Computed values

Compound  Space group  Case  measured  Method  Remark  Result
CaSbF5  C2/c, No. 15  121Sb Mössbauer spectrum  -  r²SCAN  -  Sb Mössbauer isomer shift with respect to InSb -12.59 mm/s; electric quadrupole interaction parameter eQV_zz for antimony -4.78 mm/s; V_zz(Sb) 10.9 ×10²¹ V/m²; asymmetry parameter of the electric field gradient at Sb 0.60
Sr5Ge2P  I4/mcm, No. 140  -  -  r²SCAN  -  V_zz(Ge) 12.9 ×10²¹ V/m²; asymmetry parameter of the electric field gradient at Ge 0.30; magnitude of the Ge quadrupole coupling constant 61.2 MHz; highest NQR transition frequency for Ge 10.1 MHz; V_zz(P) 1.18 ×10²¹ V/m²; asymmetry parameter of the electric field gradient at P 0.00
Ca10AlTi8NbSi10O50  P-1  -  -  r²SCAN  -  Si 3p electron count per atom (filled states) 0.9; DOS-weighted average of E − E_VBM over occupied Si 3p states -4.10 eV; O 2p electron count per atom (filled states) 5.1; DOS-weighted average of E − E_VBM over occupied O 2p states -2.36 eV
CuGa0.367Sc0.633O2  R-3m, No. 166  random alloy  -  HSE06  -  theoretical electronic band gap 3.25 eV
PbZnF6  R-3, No. 148  -  -  r²SCAN  -  static dielectric constant κ 7.3
NbPt9In2  P4/mmm  -  -  r²SCAN  -  plasma frequency 2.68 eV; rms band velocity at the Fermi level 3.40 ×10⁵ m/s; ρ_0λ product 25.4 ×10⁻¹⁶ Ω m²; minimum plasma frequency 2.54 eV; highest plasma frequency ω_p in any direction 2.74 eV; product of resistivity and electron mean free path along the most favourable axis 24.2 ×10⁻¹⁶ Ω m²
Sc3As2Se  Immm, No. 71  -  -  r²SCAN  -  real part of the relative permittivity at 633 nm 8.0; imaginary part of the dielectric function at 633 nm 7.7
CdTi2C MAX phase  -  -  -  r²SCAN  -  one-dimensional r.m.s. amplitude of vibration of titanium atoms at 0 K 0.039 Å; one-dimensional r.m.s. amplitude of vibration of cadmium atoms at 0 K 0.041 Å; one-dimensional r.m.s. amplitude of vibration of carbon atoms at 0 K 0.052 Å
ordered In0.6Al0.4Sb0.8As0.2  Imm2, No. 44  -  -  mBEEF  -  atomic volume 31.2 Å³ per atom
r-BN  R3m  +1.5% shear strain between [1-100] and [11-20]  unstrained BN (4-coordinated): refractive index = 2.117 (at 589 nm); unstrained BN (hBN, P63/mmc): exciton binding energy = 149 meV (single crystal, optical absorption and cathodoluminescence)  HSE06+BSE  -  binding energy of the first direct exciton 0.854 eV; spectral position of the lowest-energy bright exciton 5.167 eV; n_BSE(589 nm) 2.200
C10H9N3OS  P-1, No. 2  -  -  r2SCAN+rVV10  -  mean Bader charge on carbon atoms 0.23 e; mean Bader charge on hydrogen atoms 0.22 e; mean Bader charge on oxygen atoms -1.27 e; mean Bader charge on nitrogen atoms -1.01 e; mean Bader charge on sulfur atoms 0.00 e
Li5Cl4F  R-3m, No. 166  -  -  vdW-DF2  -  electron effective mass m* 0.92 m_e
MoV15Ca16O48  P-1, No. 2  -  -  r2SCAN+U  the magnetic order is undecided  largest site-resolved magnetic moment 1.20 μ_B; net magnetization 0.12 T; ferromagnetic stabilization energy relative to the lowest competing magnetic order -3 meV per magnetic atom
CeKBr3  C2/m, No. 12  -  -  r2SCAN+U shifted to the HSE06 gap  -  n_∞ 2.14; ion-clamped dielectric constant 4.56; index of refraction at 589 nm 2.14; Δn (long-wavelength limit) 0.617; Δn(589 nm) 1.380; photon energy at which the direct absorption coefficient reaches 1 μm⁻¹ 1.32 eV
face-centered cubic Rh (111)/orthorhombic Si2CN4 (100)  -  -  -  r2SCAN+rVV10  this method failed a lab check: work of separation  work of separation (WoS) 1.95 J/m2
Sc3Na3TeSe8  R-3m, No. 166  -  -  r2SCAN+rVV10  -  distance to the convex hull 6 meV per atom; cohesive energy 4.15 eV per atom; crystallographic density D_x 4.39 g/cc; SOC-corrected formation energy -1.471 eV per atom